First-principles data

YCoBN in P4/nmm by r2SCAN (remark: metallic, and in good metals electrons carry most of the heat) => electronic thermal conductivity by Wiedemann Franz at 300 K 43 W/(m K), bulk over shear modulus 1.74, longitudinal sound speed 7.56 km/s, transverse sound speed 4.31 km/s, mean sound speed 4.80 km/s, Debye temperature 638 K, minimum lattice thermal conductivity 1.8 W/(m K)
tetragonal ordered Rb0.25K0.25Na0.5Li3SiO4 in I4/m, no. 87 by r2SCAN => energy of formation -2.51 eV per atom
tetragonal CaAgAu2 in P4/mmm, no. 123 by r2SCAN => states at Fermi level with spin-orbit coupling 0.28 per eV per atom
orthorhombic Pt2PdSi in Pnma, no. 62 by r2SCAN => shear modulus 43 GPa, Young's modulus 120 GPa
rhombohedral ordered In0.5Ga0.5O in R-3m, no. 166 by r2SCAN => volume 12.6 Å³ per atom
tetragonal ordered AlP0.8Sb0.2 in I-4m2, no. 119 by PBEsol (remark: without LO-TO splitting) => top optical phonon 450 cm⁻¹
trigonal Mg2Sb3(BF4)4F9 in P3, no. 143 by r2SCAN+rVV10 => bulk modulus 31 GPa
YCu2Al9 in I41/amd by r2SCAN => unscreened plasma energy of free electrons 4.54 eV, least unscreened plasma energy over polarisations 3.99 eV, lowest plasmon 15.48 eV, plasmonic quality −ε1/ε2 at 633 nm 0.94, sunlight absorbed by an opaque piece 21 %, daylight through a 10 nm film 13 %
monoclinic SrLa2MnO6 in P21/c, no. 14 by r2SCAN+U => energy of formation -3.10 eV per atom
orthorhombic Mo2BC in Cmcm, no. 63 by revPBE+D3 => elastic constant C33 610 GPa, elastic constant C44 190 GPa, elastic constant C66 195 GPa
Cu5Zn3 in Cmmm by r2SCAN => width of hyperbolic range 0.00 eV, mean interband ε2 from 800 to 2500 nm 5.1
HfPd5In4 in P4/mmm by r2SCAN => shear modulus 38.3 GPa, Young's modulus 105 GPa, Poisson ratio 0.37, density 11 g/cm³, hydrostatic bulk modulus 132 GPa, universal anisotropy index 0.93
SrB4O7 in Pmn21 by BEEF-vdW => energy of formation -2.58 eV per atom [expt.: formation enthalpy -3332.6 kJ/mol (orthorhombic, 298 K)]
tetragonal ErAgTe2 in P-421m, no. 113, 300 K by r2SCAN+rVV10 => median free path (heat carriers) 33 nm, median speed (heat carriers) 1.6 km/s, median lifetime (heat carriers) 19 ps
Fe73W5B22 metallic glass by r2SCAN (remark: a learned potential made the glass) => density 8.17 g/cm³
C40 NbSi2, 300 K by r2SCAN => frequency below which heat is carried (50%) 119 cm-1, frequency below which heat is carried (90%) 223 cm-1
RbAlTiO4 in Pna21 by r2SCAN shifted to the HSE06 gap => refractive index at long wavelengths 1.68, electronic permittivity 2.83, refractive index at 589 nm 1.71, birefringence at long wavelengths 0.008, birefringence at 589 nm 0.009, Abbe number 39
monoclinic Ti5Co6Ni in C2/m, no. 12 by r2SCAN => density of states within about 0.4 eV of the Fermi level 0.732 states/eV per atom
NdSF in P4/nmm by r2SCAN with HSE06 band edges => p type limit above valence band 0.00 eV, n type limit below conduction band -1.51 eV
triclinic Sc4Ir6Al17 in P1, no. 1, treated as non-magnetic by r2SCAN => computed band gap 0.00 eV
tetragonal ordered Ba0.5Sr0.5RhSi in P4mm, no. 99 by r2SCAN+rVV10 => absorption of a small sphere in water (400 to 700 nm) 23 μm²/μm³, absorption of a small sphere in water (700 to 1350 nm) 7.8 μm²/μm³
trigonal AgSbTeO6 in P-31c, no. 163 by r2SCAN => highest phonon frequency 684 cm-1, highest longitudinal phonon frequency at gamma 678 cm-1, mean phonon frequency 371 cm-1, Debye temperature of the mean phonon frequency 711 K, widest phonon gap 107 cm-1, zero point energy 68.9 meV/atom
tetragonal KAgSe in P4/nmm, no. 129 by r2SCANh => computed smallest direct gap 1.472 eV
rhombohedral Al7N5As2 in R3m, no. 160 by PBEsol => volume 13.1 Å³ per atom